Task: estimate the PBEsol result for Cd1 Mg2 O4 Zn1 (P-4m2, tetragonal).
Answer: C33 139.1 GPa, C44 52.08 GPa, polycrystalline Poisson's ratio ν (Hill average) 0.372, longitudinal acoustic velocity (polycrystalline average) 5.986 km s⁻¹, transverse sound velocity vt of the polycrystalline aggregate 2.698 km s⁻¹ and θD from the mean sound velocity 386.8 K

Q: What does r2SCAN give for Ca2MoO4 (Pbca)?
A: The site magnetic moment (max.) is 0.93 Bohr magnetons, the magnetisation μ0M is 0.00 T and the energy change from FM to the most stable non-FM ordering is -16 meV per magnetic atom.

Task: estimate the EAM (force field) result for Co2AgAl (P3m1) (+1% uniaxial strain along [1-100]).
Answer: lowest zone-centre optic mode frequency (negative when imaginary) 71.11 cm⁻¹

Q: What does r2SCAN+rVV10 shifted to the HSE06 gap give for Cl6 Na1 Tc1 Tl1 (P-31c, trigonal)?
A: The refractive index at 589 nm (E ⊥ c) is 2.12 and the n (E ∥ c, λ = 589 nm) is 2.16.

Task: estimate the PBEsol result for Al20Si4P15 (Pmma).
Answer: mass density 2.30 g/cm³, signed distance to the hull of all other phases (positive above) 79 meV/atom and DOS at the Fermi level 0.13 per eV per atom

Task: estimate the r2SCAN result for Ba2 Nb1 O6 Pr1 (R-3, rhombohedral).
Answer: O 2p orbital occupancy per atom 5.0 and centre of gravity of the occupied O 2p states with respect to the top of the valence band -1.44 eV

Q: What does r2SCAN with HSE06 band edges give for F on Se's site in SrCuSeF (P4/nmm)?
A: The (+1/-1) level relative to the valence band maximum is 1.05 eV and the (+1/-1) level's depth below the conduction band minimum is 1.43 eV.

Task: estimate the r2SCAN result for Ba4 Sb4 Si1 (P42/nmc, tetragonal).
Answer: ΔEf -1.06 eV atom⁻¹

Task: estimate the HSE06 + SOC result for electron transport in B2 Ca1 S4 (Cccm, orthorhombic).
Answer: Seebeck coefficient at 600 K and a carrier concentration of 1e+18 cm⁻³ -515 μV/K, Seebeck coefficient at 600 K and a carrier concentration of 1e+19 cm⁻³ -319 μV/K and Seebeck coefficient at 600 K and a carrier concentration of 1e+20 cm⁻³ -140 μV/K

Q: What does r2SCAN shifted to the HSE06 gap give for K2Ag2NpS4 (C2/m)?
A: The long-wavelength refractive index is 2.34, the optical permittivity ε_opt is 5.48, the 589 nm refractive index is 2.62, the birefringence Δn at long wavelengths is 0.257, the Δn(589 nm) is 0.569 and the E_onset (direct absorption, α = 1/μm) is 2.07 eV.

Q: What does r2SCAN+U give for Ba3 Fe2 Nb1 O9 (P-3m1, trigonal)?
A: The stiffness coefficient c11 is 288 GPa, the stiffness coefficient c12 is 105 GPa, the stiffness coefficient c13 is 83.1 GPa, the stiffness coefficient c33 is 306 GPa, the stiffness coefficient c44 is 75.7 GPa and the stiffness coefficient c14 is 26.9 GPa.

Task: estimate the OFR2 result for Se1 Zn1.
Answer: ΔEf -0.75 eV atom⁻¹
In experiments on it, the formation enthalpy is -163.2 kJ/mol (298 K).